Calculated properties

[RPBE] Ca2TaN3 (Cmc21), (100) surface: adsorption energy of H by RPBE = 0.33 eV